With DFT (r2SCAN), we obtain for Hf4Os3Ir [Im-3m] a calculated density of 17.89 g/cm3, an energy above the convex hull of competing phases of 42 meV per atom, a cohesive energy of the solid of 7.92 eV atom⁻¹ and a DOS(EF) of 0.49 per eV per atom.
With DFT (r2SCAN), we obtain for orthorhombic LuSbO4 [No. 36] a magnetization M of 0.00 Bohr magnetons per atom.